formula & symmetry & theory & result \\
\hline
Co9Pt2Pd & P4/mmm & SevenNet-l3i5 (machine-learned potential) & volume of the conventional unit cell (Z = 1) 146.5 Å³ \\
BaCaAg2As2 & C2/m & PET-MAD-S 1.6 (machine-learned potential) & unit cell volume 298.5 Å³; number of atoms in the cell 12 \\
SrAgO2 & No. 123 & GGA-PBEsol & unit-cell volume (Z = 1) 58.00 Å³; volume per atom 14.50 Å³ \\
Ni4HfZrSi4 & Cmmm & PET-OMat-S (machine-learned potential) & unit cell volume (20 atoms) 273.0 Å³ \\
Mg2PI & No. 166 & r2SCAN+rVV10 & unit cell volume (hexagonal axes, 24 atoms) 597.1 Å³ \\
AgCrO4 & No. 62 & r2SCAN+U & cell volume (Z = 4) 339.1 Å³ \\
Ag2CdSnS4 & No. 82 & r2SCAN+rVV10 & unit-cell volume (Z = 2) 387.5 Å³; volume per atom 24.22 Å³ \\
ZnMnTeO6 & No. 149 & r2SCAN+U & cell volume 96.48 Å³; number of atoms in the cell 9; volume per atom 10.72 Å³ \\